## HfV4Mo5 in P4/mmm
DFT-r2SCAN results
permittivity at 633 nm (ε1): -2.6
permittivity at 633 nm (ε2): 27

## Al₃Pt₄ScSr₂ in P4̄m2
DFT-r2SCAN results
permittivity at 633 nm (ε1): -8.8
permittivity at 633 nm (ε2): 13

## Ba₂P₃Pd₆ in P6̄2m
DFT-r2SCAN results
permittivity at 633 nm (ε1): 0.97
permittivity at 633 nm (ε2): 14

## IrPd₂Pt₉ in P4/mmm
DFT-r2SCAN results
permittivity at 633 nm (ε1): -25
permittivity at 633 nm (ε2): 23

## Al₅Ni₄Pd in P4/mmm
DFT-r2SCAN results
permittivity at 633 nm (ε1): -0.15
permittivity at 633 nm (ε2): 5.6

## Co₄YZr in F4̄3m
DFT-r2SCAN results
permittivity at 633 nm (ε1): 2.1
permittivity at 633 nm (ε2): 31

## GaMg₅Sn₄ in P4/mmm
DFT-r2SCAN results
permittivity at 633 nm (ε1): -15
permittivity at 633 nm (ε2): 27

## Ta2Ru5B2As in P4/mbm
DFT-r2SCAN results
permittivity at 633 nm (ε1): 20
permittivity at 633 nm (ε2): 25

## Ag₄AlMg₃ in I4/mmm
DFT-r2SCAN results
permittivity at 633 nm (ε1): -1.9
permittivity at 633 nm (ε2): 24

## La4SbP3 in Pmmm
r2SCAN+rVV10 results
permittivity at 633 nm (ε1): 7.5
permittivity at 633 nm (ε2): 8.2

## Ba2SrCaAg in P4/mmm
DFT-r2SCAN results
permittivity at 633 nm (ε1): -7.0
permittivity at 633 nm (ε2): 5.4

## Ir₂MgSi₂ in P4/nmm
DFT-r2SCAN results
permittivity at 633 nm (ε1): -3.6
permittivity at 633 nm (ε2): 26

## Nb₂Ni₂Pd in P4/mbm
DFT-r2SCAN results
permittivity at 633 nm (ε1): 11
permittivity at 633 nm (ε2): 22

## Au₂HfPt in Pmmn
DFT-r2SCAN results
permittivity at 633 nm (ε1): 9.0
permittivity at 633 nm (ε2): 14

## CSbY₂ in R3̄m
DFT-r2SCAN results
permittivity at 633 nm (ε1): 0.90
permittivity at 633 nm (ε2): 11

## HfP₄YZr₂ in P2/m
DFT-r2SCAN results
permittivity at 633 nm (ε1): 1.6
permittivity at 633 nm (ε2): 8.0

## Au₂Ga₂ScY in P3̄m1
DFT-r2SCAN results
permittivity at 633 nm (ε1): 1.9
permittivity at 633 nm (ε2): 17

## Pd₁₅SbY₄ in P4/mmm
DFT-r2SCAN results
permittivity at 633 nm (ε1): 8.8
permittivity at 633 nm (ε2): 18

## CGeTaV in P6₃mc
DFT-r2SCAN results
permittivity at 633 nm (ε1): 1.0
permittivity at 633 nm (ε2): 15

## Y2PtAu in P21/m
DFT-r2SCAN results
permittivity at 633 nm (ε1): -6.1
permittivity at 633 nm (ε2): 10

## Ge₂Li₂SrZn₂ in R3̄m
DFT-r2SCAN results
permittivity at 633 nm (ε1): 13
permittivity at 633 nm (ε2): 12

## Zr5Mo in P4/mmm
DFT-r2SCAN results
permittivity at 633 nm (ε1): -3.9
permittivity at 633 nm (ε2): 16

## Sc2Pt3CuSi4 in P-4m2
DFT-r2SCAN results
permittivity at 633 nm (ε1): 0.21
permittivity at 633 nm (ε2): 11

## Fe₃MnNb₂ in P6₃/mmc
DFT-r2SCAN results
permittivity at 633 nm (ε1): -3.2
permittivity at 633 nm (ε2): 32

## CaAuScSe3 in P21/m
DFT-r2SCAN results
permittivity at 633 nm (ε1): 12
permittivity at 633 nm (ε2): 3.9

## AuCu₂Pt₈ in C2/m
DFT-r2SCAN results
permittivity at 633 nm (ε1): -21
permittivity at 633 nm (ε2): 25

## GaLiSr in I4/mmm
DFT-r2SCAN results
permittivity at 633 nm (ε1): -4.4
permittivity at 633 nm (ε2): 18

## Au₂Cu₅ in C2/m
DFT-r2SCAN results
permittivity at 633 nm (ε1): -9.7
permittivity at 633 nm (ε2): 9.1

## NiSc₆Se₂ in P6̄2m
DFT-r2SCAN results
permittivity at 633 nm (ε1): -1.1
permittivity at 633 nm (ε2): 15

## GeS₃Sc₄ in I4/mmm
DFT-r2SCAN results
permittivity at 633 nm (ε1): 4.4
permittivity at 633 nm (ε2): 8.1

## Ag₄Al₄Y₃ in Immm
DFT-r2SCAN results
permittivity at 633 nm (ε1): -5.0
permittivity at 633 nm (ε2): 11

## S₂SeY₃ in Immm
DFT-r2SCAN results
permittivity at 633 nm (ε1): -7.0
permittivity at 633 nm (ε2): 2.2